r2SCAN run on Sr₂LuNbO₆ double perovskite finished: calculated least direct gap = 3.63 eV
r²SCAN with HSE06 band edges run on xenotime TbPO₄, V(Tb) defect, in the growth regime where the defect forms most readily finished: formation energy with Fermi level in mid gap = -0.31 eV
r2SCAN run on orthorhombic Y₄IrGe₈ (Pmm2) finished: reflectance (450 nm) = 46 %, reflectance (550 nm) = 46 %, reflectance (633 nm) = 48 %, reflectance (650 nm) = 49 %
r²SCAN+rVV10 run on monoclinic RhBi₂ (C2/m) finished: reflectance (450 nm) = 54 %, reflectance (550 nm) = 57 %, reflectance (633 nm) = 58 %, reflectance (650 nm) = 58 %